Computed values

Q: What does r2SCAN+rVV10 give for lithium tellurite (C2/c) (at 600 K)?
A: The lattice thermal conductivity κ_L is 2.9 W/mK, the isotope-pure lattice thermal conductivity (LTC) is 3.0 W/mK, the κ_L at 100 nm grain size is 2.5 W/mK, the phononic thermal diffusivity is 1.0 mm²/s, the constant-volume heat capacity is 2.89 MJ/(m³ K) and the specific-heat-weighted anharmonic phonon linewidth in percent of frequency is 4.9.

Task: estimate the r2SCAN+rVV10 result for SbAs₂P (Pm) (at 300 K) (remark: metallic, and in good metals electrons carry most of the heat; the lattice part leaves out scattering by electrons, so may be too high).
Answer: lattice thermal conductivity along the a axis 2.2 W/mK, lattice contribution to the b-axis thermal conductivity 15 W/mK and κ_L along c 3.9 W/mK

Task: estimate the r2SCAN+U result for Mn₃Sr₄O₁₀ (Cmce) (at 600 K).
Answer: lattice thermal conductivity along the a axis 1.7 W/mK, lattice contribution to the b-axis thermal conductivity 0.99 W/mK and κ_L along c 1.5 W/mK

Q: What does DFT-r2SCAN give for Nb₃Si (I4̄) (at 600 K) (remark: metallic, and in good metals electrons carry most of the heat; the lattice part leaves out scattering by electrons, so may be too high)?
A: The lattice thermal conductivity κ_L is 3.4 W/mK, the isotope-pure lattice thermal conductivity (LTC) is 3.4 W/mK, the κ_L at 100 nm grain size is 2.4 W/mK, the phononic thermal diffusivity is 1.4 mm²/s, the constant-volume heat capacity is 2.37 MJ/(m³ K) and the specific-heat-weighted anharmonic phonon linewidth in percent of frequency is 1.5.

Task: estimate the r2SCAN+rVV10 result for 2H-lanthanum dibromide (at 300 K).
Answer: lattice thermal conductivity along the a axis 6.6 W/mK, lattice contribution to the b-axis thermal conductivity 6.6 W/mK and κ_L along c 0.93 W/mK

Q: What does DFT-r2SCAN give for 1:2 ordered perovskite barium magnesium tantalate (at 600 K)?
A: The lattice thermal conductivity κ_L is 3.2 W/mK, the isotope-pure lattice thermal conductivity (LTC) is 3.2 W/mK, the κ_L at 100 nm grain size is 2.7 W/mK, the phononic thermal diffusivity is 1.1 mm²/s, the constant-volume heat capacity is 2.84 MJ/(m³ K) and the specific-heat-weighted anharmonic phonon linewidth in percent of frequency is 3.8.

Q: What does DFT-r2SCAN give for B19 RhMo (at 300 K) (remark: metallic, and in good metals electrons carry most of the heat; the lattice part leaves out scattering by electrons, so may be too high)?
A: The lattice thermal conductivity κ_L is 23 W/mK, the isotope-pure lattice thermal conductivity (LTC) is 28 W/mK, the κ_L at 100 nm grain size is 16 W/mK, the phononic thermal diffusivity is 8.4 mm²/s, the constant-volume heat capacity is 2.69 MJ/(m³ K) and the specific-heat-weighted anharmonic phonon linewidth in percent of frequency is 0.39.

Q: What does DFT-r2SCAN give for Bi₂Sr₂O₅ (Pnma) (at 600 K)?
A: The lattice thermal conductivity along the a axis is 1.1 W/mK, the lattice contribution to the b-axis thermal conductivity is 1.8 W/mK and the κ_L along c is 2.0 W/mK.

Q: What does DFT-r2SCAN give for zircon-type scandium arsenate (at 600 K)?
A: The lattice thermal conductivity κ_L is 5.1 W/mK, the isotope-pure lattice thermal conductivity (LTC) is 5.1 W/mK, the κ_L at 100 nm grain size is 4.3 W/mK, the phononic thermal diffusivity is 1.6 mm²/s, the constant-volume heat capacity is 3.24 MJ/(m³ K) and the specific-heat-weighted anharmonic phonon linewidth in percent of frequency is 3.6.

Task: estimate the DFT-r2SCAN result for half-Heusler RuTaSb (at 300 K).
Answer: lattice thermal conductivity κ_L 22 W/mK, isotope-pure lattice thermal conductivity (LTC) 23 W/mK, κ_L at 100 nm grain size 12 W/mK, phononic thermal diffusivity 11 mm²/s, constant-volume heat capacity 2.01 MJ/(m³ K) and specific-heat-weighted anharmonic phonon linewidth in percent of frequency 0.49

Q: What does DFT-r2SCAN give for magnesium tetraphosphide (P2₁/c) (at 600 K)?
A: The lattice thermal conductivity along the a axis is 3.1 W/mK, the lattice contribution to the b-axis thermal conductivity is 3.7 W/mK and the κ_L along c is 4.2 W/mK.

Task: estimate the DFT-r2SCAN result for lanthanum yttrium sulfide (P2₁/m) (at 300 K).
Answer: lattice thermal conductivity κ_L 1.7 W/mK, isotope-pure lattice thermal conductivity (LTC) 1.7 W/mK, κ_L at 100 nm grain size 1.4 W/mK, phononic thermal diffusivity 1.1 mm²/s, constant-volume heat capacity 1.61 MJ/(m³ K) and specific-heat-weighted anharmonic phonon linewidth in percent of frequency 2.3

Task: estimate the r2SCAN+rVV10 result for scandium(III) telluride (C2/m) (at 600 K).
Answer: lattice thermal conductivity κ_L 1.9 W/mK, isotope-pure lattice thermal conductivity (LTC) 1.9 W/mK, κ_L at 100 nm grain size 1.4 W/mK, phononic thermal diffusivity 1.4 mm²/s, constant-volume heat capacity 1.38 MJ/(m³ K) and specific-heat-weighted anharmonic phonon linewidth in percent of frequency 3.6

Task: estimate the r2SCAN+U result for CrAlZnO₄ (Imma) (at 600 K).
Answer: lattice thermal conductivity κ_L 15 W/mK, isotope-pure lattice thermal conductivity (LTC) 15 W/mK, κ_L at 100 nm grain size 9.0 W/mK, phononic thermal diffusivity 3.8 mm²/s, constant-volume heat capacity 3.80 MJ/(m³ K) and specific-heat-weighted anharmonic phonon linewidth in percent of frequency 1.7

Q: What does DFT-r2SCAN give for low-temperature libethenite (copper hydroxyphosphate) (at 300 K)?
A: The lattice contribution to the b-axis thermal conductivity is 0.91 W/mK.

Task: estimate the r2SCAN+U result for SrCo₂As₂O₈ (R3̄) (at 300 K).
Answer: lattice thermal conductivity κ_L 1.3 W/mK, isotope-pure lattice thermal conductivity (LTC) 1.3 W/mK, κ_L at 100 nm grain size 1.2 W/mK, phononic thermal diffusivity 0.50 mm²/s and constant-volume heat capacity 2.55 MJ/(m³ K)

Q: What does r2SCAN+rVV10 give for GaSe (P-6m2) (at 600 K)?
A: The lattice thermal conductivity along the a axis is 12 W/mK, the lattice contribution to the b-axis thermal conductivity is 12 W/mK and the κ_L along c is 0.83 W/mK.

Task: estimate the DFT-r2SCAN result for β-Y2NCl3 (C2/m) (at 600 K).
Answer: lattice thermal conductivity along the a axis 0.69 W/mK, lattice contribution to the b-axis thermal conductivity 3.6 W/mK and κ_L along c 1.2 W/mK

Q: What does DFT-r2SCAN give for orthorhombic lanthanum scandate (at 300 K)?
A: The lattice thermal conductivity along the a axis is 4.7 W/mK, the lattice contribution to the b-axis thermal conductivity is 5.2 W/mK and the κ_L along c is 5.5 W/mK.

Q: What does DFT-r2SCAN give for SnHgCu₂Se₃S (Cm) (at 300 K)?
A: The lattice thermal conductivity along the a axis is 1.7 W/mK, the lattice contribution to the b-axis thermal conductivity is 1.6 W/mK and the κ_L along c is 1.4 W/mK.

Task: estimate the r2SCAN+U result for NiMg₄O₅ (C2/m) (at 600 K).
Answer: lattice thermal conductivity along the a axis 11 W/mK, lattice contribution to the b-axis thermal conductivity 14 W/mK and κ_L along c 10 W/mK

Task: estimate the r2SCAN+U result for CrSO₄F (P1̄) (at 300 K).
Answer: lattice thermal conductivity along the a axis 5.9 W/mK, lattice contribution to the b-axis thermal conductivity 4.5 W/mK and κ_L along c 5.3 W/mK

Task: estimate the DFT-r2SCAN result for CuSiAsS (R3m) (at 300 K).
Answer: lattice thermal conductivity along the a axis 17 W/mK, lattice contribution to the b-axis thermal conductivity 17 W/mK and κ_L along c 11 W/mK

Task: estimate the r2SCAN+U result for VMg₂CaF₈ (Cmmm) (at 600 K).
Answer: lattice thermal conductivity κ_L 4.6 W/mK, isotope-pure lattice thermal conductivity (LTC) 4.6 W/mK, κ_L at 100 nm grain size 4.1 W/mK, phononic thermal diffusivity 1.4 mm²/s, constant-volume heat capacity 3.17 MJ/(m³ K) and specific-heat-weighted anharmonic phonon linewidth in percent of frequency 5.3